Calculated properties

At the DFT-r2SCAN level, PdCu5Zn2 (space group Pbam) shows a Fermi-level density of states of 0.31 per eV per atom.

According to DFT-r2SCAN, Rh$_6$FeMo (space group P4/mmm) has a Fermi-level density of states of 0.65 per eV per atom.

At the DFT-r2SCAN level, Zn$_2$HfLa (space group P4/mmm) shows a Fermi-level density of states of 0.70 per eV per atom.

At the DFT-r2SCAN level, Ca2Pd3Sn2 (space group R3m) shows a Fermi-level density of states of 0.58 per eV per atom.

According to DFT-r2SCAN, Pd$_4$MgY$_2$Ge$_3$ (space group P$\bar{4}$m2) has a Fermi-level density of states of 0.51 per eV per atom.

According to DFT-r2SCAN, ZrPb$_4$Sb$_3$O$_{13}$ (space group R3m) has a Fermi-level density of states of 0.13 per eV per atom.

At the DFT-r2SCAN level, Cu$_5$PtNi$_2$ (space group I4/mmm) shows a Fermi-level density of states of 0.50 per eV per atom.

According to DFT-r2SCAN, YHfZn17 (space group R3m) has a Fermi-level density of states of 0.18 per eV per atom.

According to DFT-r2SCAN, SnRhCa$_2$Ge (space group C2/m) has a Fermi-level density of states of 0.38 per eV per atom.

According to DFT-r2SCAN, Ag$_3$Pd$_6$Fe (space group P2$_1$/m) has a Fermi-level density of states of 0.50 per eV per atom.

According to DFT-r2SCAN, Ni$_2$HfMg (space group P4/mmm) has a Fermi-level density of states of 0.61 per eV per atom.

At the r2SCAN+rVV10 level, V$_3$Mn$_2$Te$_8$ (space group C2/m) shows a Fermi-level density of states of 0.46 per eV per atom.

According to r2SCAN+U, W$_{17}$O$_{47}$ (space group P2/m) has a Fermi-level density of states of 0.063 per eV per atom.

At the DFT-r2SCAN level, NiGeP (space group P21/c) shows a Fermi-level density of states of 0.13 per eV per atom.

According to DFT-r2SCAN, Ga$_5$AgSc$_3$ (space group P$\bar{6}$2m) has a Fermi-level density of states of 0.45 per eV per atom.

According to DFT-r2SCAN, SrPdAu2Ge (space group Imm2) has a Fermi-level density of states of 0.40 per eV per atom.

At the DFT-r2SCAN level, ordered Hf$_{0.5}$Zr$_{0.375}$Ti$_{0.125}$ (space group Pmm2) shows a Fermi-level density of states of 0.99 per eV per atom.

At the DFT-r2SCAN level, AgBa$_2$Tl$_2$O$_6$ (space group C2/m) shows a Fermi-level density of states of 0.13 per eV per atom.

According to DFT-r2SCAN, Au$_6$La$_2$Ge$_3$ (space group P$\bar{6}$2m) has a Fermi-level density of states of 0.43 per eV per atom.

According to DFT-r2SCAN, SnAg$_6$Mg$_2$ (space group C2/m) has a Fermi-level density of states of 0.25 per eV per atom.

At the DFT-r2SCAN level, Sn$_4$Rh$_3$MgLa$_2$ (space group P$\bar{4}$m2) shows a Fermi-level density of states of 0.63 per eV per atom.

According to DFT-r2SCAN, Ga$_2$Ru$_3$Mg$_3$B (space group P$\bar{6}$2m) has a Fermi-level density of states of 0.47 per eV per atom.

According to r2SCAN+rVV10, La$_2$SeCl$_2$ (space group R$\bar{3}$m) has a Fermi-level density of states of 0.44 per eV per atom.

According to DFT-r2SCAN, LaBa$_2$TeO$_6$ (space group C2/m) has a Fermi-level density of states of 0.26 per eV per atom.